crystal & space group & theory & result & expt. \\
\hline
GdAlO$_3$ & Pm$\bar{3}$m, no. 221 & DFT (r2SCAN) & distance to the convex hull 70 meV per atom; cohesive energy 6.74 eV atom⁻¹; D$_{calc}$ 7.58 g/cm^3 & GdAlO3 (perovskite, Pnma): density = 7.44 g/cm³ (from unit-cell volume) \\
CdCoFeF$_6$ & P4$_2$nm, no. 102 & r2SCAN+U & distance to the convex hull 26 meV per atom; D$_{calc}$ 4.84 g/cm^3 & - \\
Ag7NbS6 & P1 & DFT (r2SCAN) & distance to the convex hull 33 meV per atom; cohesive energy 3.50 eV atom⁻¹; D$_{calc}$ 5.78 g/cm^3 & - \\
NaLa$_2$(CO$_3$)$_3$F & P$\bar{6}$m2, no. 187 & DFT (r2SCAN) & distance to the convex hull 0.0 meV per atom; cohesive energy 6.19 eV atom⁻¹; D$_{calc}$ 4.26 g/cm^3 & - \\
Pd(SO4)2 & C2/m & r2SCAN+rVV10 & distance to the convex hull 0.0 meV per atom; cohesive energy 4.08 eV atom⁻¹; D$_{calc}$ 3.54 g/cm^3 & - \\
NaCrF6 & Pnma & r2SCAN+U & distance to the convex hull 0.0 meV per atom; D$_{calc}$ 3.00 g/cm^3 & - \\
Cs$_4$PCl & R$\bar{3}$m, no. 166 & r2SCAN+rVV10 & distance to the convex hull 58 meV per atom; cohesive energy 2.28 eV atom⁻¹; D$_{calc}$ 3.50 g/cm^3 & - \\
TlAc$_2$InO$_6$ & P2$_1$/c, no. 14 & DFT (r2SCAN) & distance to the convex hull 3 meV per atom; cohesive energy 5.36 eV atom⁻¹; D$_{calc}$ 9.40 g/cm^3; formation energy E$_f$ calculated with spin–orbit coupling (SOC) -2.490 eV atom⁻¹ & - \\